ordered Na0.5Li0.5YCl4 in Cmmm, #65 / r2SCAN+rVV10 / average volume per atom: 25.9 Å^3/atom